First-principles data

PtSi4P2 in Cm was studied in HSE06 hybrid DFT, where its calculated direct gap Eg^dir equals 1.33 eV, its density equals 5.12 g cm⁻³ and its ΔE vs. competing phases equals 28 meV per atom.